Calculated properties

1. Ti11N20 [P4/mmm]: r2SCAN net moment 0.00 μB/formula unit
2. Ir4Si [Cmmm]: r2SCAN net moment 0.00 μB/formula unit
3. LuYB2O6 [C2/m]: r2SCAN0 net moment 0.00 μB/formula unit
4. CuMn2Cr2VS8 [Imm2]: r2SCAN net moment 16.00 μB/formula unit
5. FeCo2Ir5 [C2/m]: r2SCAN net moment 0.00 μB/formula unit
6. Pt5Se4 [P2_1/c]: r2SCAN net moment 0.00 μB/formula unit
7. Ca9In3O2 [P-3m1]: r2SCAN (remark: the magnetic order is undecided) net moment 0.34 μB/formula unit
8. tetragonal dimolybdenum nitride: MS2 net moment 0.00 μB/formula unit
9. Ce2O2BrCl [P4mm]: r2SCAN+U net moment 2.00 μB/formula unit
10. Sr2NiF6 [P-3m1]: SCAN+rVV10 (remark: another spin order may be lower) net moment 2.00 μB/formula unit
11. InTiTaO6 [Pc]: HSE06 net moment 0.00 μB/formula unit
12. Rb3Cu8S6 [C2/m]: r2SCAN net moment 0.00 μB/formula unit
13. FeInO3 [Pnma]: r2SCAN+U net moment 0.00 μB/formula unit
14. Rb2Ag2GeS4 [Fddd]: r2SCAN+rVV10 net moment 0.00 μB/formula unit
15. Tl2HfF6 [P-3m1]: r2SCAN net moment 0.00 μB/formula unit
16. Co2Ni [Pnma]: r2SCAN net moment 4.3 μB/formula unit
17. Pr2ZnGe4 [Pnma]: PBEsol (remark: 4f moments left out) net moment 0.00 μB/formula unit
18. Sr3Sn2Se5 [C2]: r2SCAN+rVV10 net moment 0.00 μB/formula unit
19. AgMnCrO4 [Imma]: r2SCAN+U net moment 6.00 μB/formula unit
20. TaVGe [P-62m]: HSE06 net moment 1.36 μB/formula unit
21. Li8Fe3Pd9 [P4/mmm]: r2SCAN (remark: the magnetic order is undecided) net moment 9.32 μB/formula unit
22. Ba5Hf3O10(O2) [P2/m]: r2SCAN+rVV10 net moment 0.00 μB/formula unit
23. Fe2CoNi [P4/mmm]: PBE net moment 7.32 μB/formula unit
24. Fr2TlCuF6 [Fm-3m]: r2SCAN net moment 0.00 μB/formula unit
25. HfNF [P4/nmm]: r2SCAN net moment 0.00 μB/formula unit
26. CoAg8 [I4/mmm]: r2SCAN (remark: another spin order may be lower) net moment 1.96 μB/formula unit
27. KZnFeF6 [Imma]: r2SCAN+U net moment 0.00 μB/formula unit
28. Eu3PaO6 [R-3]: r2SCAN net moment 20.0 μB/formula unit
29. Mg2SeS [P-4m2]: HSE06 net moment 0.00 μB/formula unit
30. YAl3Se6 [R-3m]: r2SCAN+rVV10 (remark: the magnetic order is undecided) net moment 0.37 μB/formula unit
31. V6Ga7 [Cm]: r2SCAN net moment 0.66 μB/formula unit
32. CoCuO4 [Cmmm]: PBEsol (remark: another spin order may be lower) net moment 1.83 μB/formula unit